Crystal  Symmetry  measured  Functional  Remark  Heat of formation [eV/atom]
Fe<sub>3</sub>Hf<sub>2</sub>Sn  P6<sub>3</sub>/mmc  -  DFT (r2SCAN)  -  -0.23
F<sub>7</sub>Rb<sub>2</sub>Re  C2/c  -  DFT (r2SCAN)  -  -2.74
GePtTe  Pmn2<sub>1</sub>  -  DFT (r2SCAN)  -  -0.46
MgIn2Al  P4mm  -  DFT (r2SCAN)  -  0.04
Fe<sub>3</sub>Pt<sub>2</sub>  I4/mmm  -  DFT (r2SCAN)  -  -0.26
LiBiF<sub>6</sub> (lithium hexafluorobismuthate)  R-3  -  DFT (r2SCAN)  -  -2.36
CoGa<sub>2</sub>NiTh  P4/nmm  -  DFT (r2SCAN)  -  -0.50
Y8CuAl2  C2/m  -  DFT (r2SCAN)  -  -0.17
ordered RbKAgAs<sub>0.5</sub>P<sub>0.5</sub>  Pm  -  r²SCAN+rVV10  -  -0.45
Cu<sub>2</sub>S<sub>2</sub>V  C2/m  -  r²SCAN+rVV10  -  -0.66
Co<sub>3</sub>RuY<sub>3</sub>  Cmcm  -  DFT (r2SCAN)  -  -0.15
TiF  P3m1  -  r²SCAN+U+rVV10  -  -2.22
F<sub>8</sub>GaLi<sub>2</sub>Mo  Cmmm  -  r²SCAN+U  -  -2.96
LiCdInSe3  Cm  -  MACE-MPA-0 (machine-learned potential)  -  -0.80
Bi<sub>4</sub>CdGa<sub>4</sub>S  R3m  -  hybrid DFT (HSE06)  -  -0.17
SnHfTe3  R-3, #148  -  DFT (r2SCAN)  -  -0.59
Ag<sub>5</sub>Ca<sub>3</sub>F<sub>12</sub>  P-62m  -  DFT (r2SCAN)  -  -2.48
Ti2MoCu  P4/mmm  -  DFT (r2SCAN)  -  -0.13
Pt<sub>2</sub>RhSn<sub>4</sub>  R-3m  -  DFT (r2SCAN)  -  -0.49
Be<sub>2</sub>F<sub>8</sub>Hf  P-4n2  -  DFT (r2SCAN)  -  -3.71
Ca12Bi7InGe12O48  R-3  -  r²SCANh  -  -2.22
GaMg  C2/m  GaMg (I41/a): formation enthalpy = -26 kJ/mol (referred to solid Mg and solid Ga)  DFT (r2SCAN)  -  -0.12
CrO<sub>3</sub>PtZn  P3m1  -  r²SCAN+U  -  -1.62
S<sub>7</sub>Se<sub>3</sub>Sn<sub>3</sub>Zr<sub>2</sub>  P3m1  -  MACE-MPA-0+D3(BJ) (machine-learned potential)  -  -0.91
In<sub>4</sub>PdRh<sub>3</sub>  R-3m  -  DFT (r2SCAN)  -  -0.51
CaGe<sub>3</sub>Ir  I4mm  -  DFT (r2SCAN)  -  -0.54
La<sub>3</sub>Mg<sub>3</sub>Pd<sub>2</sub>Ru  P-62m  -  BLYP  doubtful: it includes the strain energy of another functional's geometry  -0.62
Cu<sub>6</sub>SiZn<sub>2</sub>  C2/m  -  DFT (r2SCAN)  -  -0.06
CsPb(BF4)Br2  P-4m2  -  r²SCAN+rVV10  -  -2.52
GaHf<sub>2</sub>Pt<sub>2</sub>Sb  I-42d  -  r²SCAN+D3(BJ)  -  -1.07
Fe2CoAl  F-43m  -  DFT (r2SCAN)  -  -0.22
NaPd<sub>3</sub>  Pm-3m  -  DFT (r2SCAN)  -  -0.01